DFT results

We ran r2SCAN with HSE06 band edges on Hf2Ga in contact with ZnO(10-10) (remark: this method failed its lab check) and found that its n-type Schottky barrier height is -0.17 eV and its p-type Schottky barrier height is 2.67 eV.
When Mg in contact with In2AsP(001) is calculated with r2SCAN with HSE06 band edges (remark: this method failed a lab check: a barrier's change between two contacts on one III–V crystal; this method failed a lab check: a barrier's change between two nitrides or other such compounds on Si or Ge), the n-type Schottky barrier height is -0.250 eV and the p-type Schottky barrier height is 1.00 eV.
When orthorhombic ZrSi2(010) on a cubic SrO(100) substrate, coincidence cell 2 is calculated with r2SCAN+rVV10 with HSE06 band edges (remark: this method failed a lab check: a barrier's change between two metals on one substrate), the n-type Schottky barrier height is 1.25 eV and the p-type Schottky barrier height is 3.53 eV.
When the Ti2CCl2–1L PtSe2 interface is calculated with r2SCAN+rVV10 with HSE06 band edges (remark: this method failed a lab check: a barrier's change between two contacts, against spectra), the n-type Schottky barrier height is 0.632 eV and the p-type Schottky barrier height is 1.11 eV.